DFT results

rhombohedral C2CuKO6 (R-3) was studied in DFT (r2SCAN), where its magnetisation equals 0.20 T.

an amorphous AlN0.27O1.09/SiGe gate stack was studied in dielectric-dependent PBE0 (remark: a learned potential made the glass; this method failed its lab check), where its computed insulator gap equals 5.922 eV.

monoclinic AuBa3P (P21/m) was studied in r2SCAN+rVV10, where its interband ε2 (0.5 eV) equals 28, its interband ε2 (0.75 eV) equals 14, its interband ε2 (1 eV) equals 9.0, its interband ε2 (1.25 eV) equals 5.9, its interband ε2 (1.5 eV) equals 4.9 and its interband ε2 (2 eV) equals 5.7.

Holes in BiGaO3 (R3c) was studied in r2SCAN + SOC, where its Seebeck coefficient at 900 K (doping 1e+18 per cm³) equals 859 μV/K, its Seebeck coefficient at 900 K (doping 1e+19 per cm³) equals 661 μV/K, its Seebeck coefficient at 900 K (doping 1e+20 per cm³) equals 462 μV/K and its Seebeck coefficient at 900 K (doping 1e+21 per cm³) equals 264 μV/K.

La diffusion via vacancies in orthorhombic perovskite lanthanum gallium oxide (ion charge: 3, path: the easiest) was studied in HSE06 on a learned potential's paths, where its migration barrier equals 3.44 eV.

trigonal ordered Ga0.625In0.375P (P3m1) was studied in GFN1-xTB (tight binding), where its bulk modulus equals 71 GPa.

Within DFT (r2SCAN), PuCuPO (P4/nmm) is found to have a formation energy of -1.86 eV per atom.

Within r2SCAN+rVV10, monoclinic BiCl6Cs2In (P21/c) is found to have a volume of 34.7 Å³ per atom.